Calculated properties

At the HSE06 + SOC level, Ba2CaGa2As4 (C2/m) shows a smallest principal value of intrinsic σ/τ at 300 K of 4e-05 ×10¹⁸ per Ω m s, a smallest principal value of intrinsic σ/τ at 600 K of 0.016 ×10¹⁸ per Ω m s and a smallest principal value of intrinsic σ/τ at 900 K of 0.14 ×10¹⁸ per Ω m s.
According to r2SCAN + SOC, HfCu2P2 (P-3m1) (remark: The undoped crystal's own electrons and holes change the coefficient by 10 μV/K or more up to 10²¹ per cm³ at 300 K, up to 10²¹ at 600 K and up to 10²¹ at 900 K, and the second set's often at heavier doping and lower temperature too. Those values, of which some even have their sign reversed, hang on the overlap, and on giving electrons and holes the same relaxation time. r2SCAN can close a real gap) has a 300 K conductivity-to-relaxation-time ratio (undoped) of 130 ×10¹⁸ per Ω m s, a 600 K conductivity-to-relaxation-time ratio (undoped) of 130 ×10¹⁸ per Ω m s and a 900 K conductivity-to-relaxation-time ratio (undoped) of 140 ×10¹⁸ per Ω m s.
At the r2SCAN + SOC level, red copper oxide (Pn-3m) (remark: The undoped crystal's own electrons and holes change the coefficient by 10 μV/K or more up to 10¹⁸ per cm³ at 600 K and up to 10¹⁹ at 900 K, and the second set's often at heavier doping and lower temperature too. Those values, of which some even have their sign reversed, hang on the gap, and on giving electrons and holes the same relaxation time. r2SCAN usually makes a gap too narrow. HSE06 gives these bands a gap of 1.92 eV) shows a 600 K conductivity-to-relaxation-time ratio (undoped) of 0.0044 ×10¹⁸ per Ω m s and a 900 K conductivity-to-relaxation-time ratio (undoped) of 0.095 ×10¹⁸ per Ω m s.
According to r2SCAN + SOC, Hf2ZrN4 (Cmcm) (remark: The undoped crystal's own electrons and holes change the coefficient by 10 μV/K or more up to 10¹⁸ per cm³ at 300 K, up to 10¹⁹ at 600 K and up to 10²⁰ at 900 K, and the second set's often at heavier doping and lower temperature too. Those values, of which some even have their sign reversed, hang on the gap, and on giving electrons and holes the same relaxation time. r2SCAN usually makes a gap too narrow. HSE06 gives these bands a gap of 0.72 eV) has an undoped electrical conductivity over relaxation time along the a axis at 300 K of 0.018 ×10¹⁸ per Ω m s, an undoped electrical conductivity over relaxation time along the a axis at 600 K of 0.56 ×10¹⁸ per Ω m s, an undoped electrical conductivity over relaxation time along the a axis at 900 K of 2.2 ×10¹⁸ per Ω m s, a ratio of b-axis electrical conductivity to relaxation time at 300 K without doping of 0.014 ×10¹⁸ per Ω m s, a ratio of b-axis electrical conductivity to relaxation time at 600 K without doping of 0.37 ×10¹⁸ per Ω m s and a ratio of b-axis electrical conductivity to relaxation time at 900 K without doping of 1.4 ×10¹⁸ per Ω m s.
At the r2SCAN + SOC level, AgAuTe4 (P2/c) (remark: The undoped crystal's own electrons and holes change the coefficient by 10 μV/K or more up to 10²⁰ per cm³ at 300 K, up to 10²⁰ at 600 K and up to 10²⁰ at 900 K, and the second set's often at heavier doping and lower temperature too. Those values, of which some even have their sign reversed, hang on the overlap, and on giving electrons and holes the same relaxation time. r2SCAN can close a real gap. HSE06 gives these bands a gap of 0.05 eV) shows a smallest principal value of intrinsic σ/τ at 300 K of 3.2 ×10¹⁸ per Ω m s, a smallest principal value of intrinsic σ/τ at 600 K of 6.0 ×10¹⁸ per Ω m s and a smallest principal value of intrinsic σ/τ at 900 K of 11 ×10¹⁸ per Ω m s.
According to r2SCAN + SOC, InAsTe3 (P21/m) (remark: The undoped crystal's own electrons and holes change the coefficient by 10 μV/K or more up to 10²⁰ per cm³ at 300 K, up to 10²¹ at 600 K and up to 10²¹ at 900 K, and the second set's often at heavier doping and lower temperature too. Those values, of which some even have their sign reversed, hang on the overlap, and on giving electrons and holes the same relaxation time. r2SCAN can close a real gap. HSE06 gives these bands a gap of 0.09 eV) has a 300 K conductivity-to-relaxation-time ratio (undoped) of 4.1 ×10¹⁸ per Ω m s, a 600 K conductivity-to-relaxation-time ratio (undoped) of 8.1 ×10¹⁸ per Ω m s and a 900 K conductivity-to-relaxation-time ratio (undoped) of 14 ×10¹⁸ per Ω m s.
According to HSE06 + SOC, Hf2SeS3 (P-3m1) has a 900 K conductivity-to-relaxation-time ratio (undoped) of 0.0012 ×10¹⁸ per Ω m s.
According to HSE06 + SOC, cubic perovskite CsYbF3 (Pm-3m) has a 900 K conductivity-to-relaxation-time ratio (undoped) of 0.025 ×10¹⁸ per Ω m s.
According to HSE06 + SOC, InSnTe (R-3m) has a 300 K conductivity-to-relaxation-time ratio (undoped) of 0.013 ×10¹⁸ per Ω m s, a 600 K conductivity-to-relaxation-time ratio (undoped) of 0.24 ×10¹⁸ per Ω m s and a 900 K conductivity-to-relaxation-time ratio (undoped) of 0.79 ×10¹⁸ per Ω m s.
According to r2SCAN + SOC, LaSiP3 (P21/c) (remark: The undoped crystal's own electrons and holes change the coefficient by 10 μV/K or more up to 10¹⁸ per cm³ at 900 K, and the second set's often at heavier doping and lower temperature too. Those values hang on the gap, and on giving electrons and holes the same relaxation time. r2SCAN usually makes a gap too narrow. HSE06 gives these bands a gap of 1.27 eV) has a 600 K conductivity-to-relaxation-time ratio (undoped) of 0.00083 ×10¹⁸ per Ω m s and a 900 K conductivity-to-relaxation-time ratio (undoped) of 0.036 ×10¹⁸ per Ω m s.
At the r2SCAN + SOC level, ScTaIr2Sb2 (Pmn21) (remark: The undoped crystal's own electrons and holes change the coefficient by 10 μV/K or more up to 10¹⁹ per cm³ at 900 K, and the second set's often at heavier doping and lower temperature too. Those values hang on the gap, and on giving electrons and holes the same relaxation time. HSE06 gives these bands a gap of 1.12 eV) shows a 600 K conductivity-to-relaxation-time ratio (undoped) of 0.0039 ×10¹⁸ per Ω m s and a 900 K conductivity-to-relaxation-time ratio (undoped) of 0.072 ×10¹⁸ per Ω m s.
At the r2SCAN + SOC level, In2HfS3 (P21/m) (remark: The undoped crystal's own electrons and holes change the coefficient by 10 μV/K or more up to 10¹⁹ per cm³ at 300 K, up to 10²⁰ at 600 K and up to 10²⁰ at 900 K, and the second set's often at heavier doping and lower temperature too. Those values, of which some even have their sign reversed, hang on the gap, and on giving electrons and holes the same relaxation time. r2SCAN usually makes a gap too narrow. HSE06 gives these bands a gap of 0.11 eV) shows a smallest principal value of intrinsic σ/τ at 300 K of 0.36 ×10¹⁸ per Ω m s, a smallest principal value of intrinsic σ/τ at 600 K of 1.0 ×10¹⁸ per Ω m s and a smallest principal value of intrinsic σ/τ at 900 K of 1.5 ×10¹⁸ per Ω m s.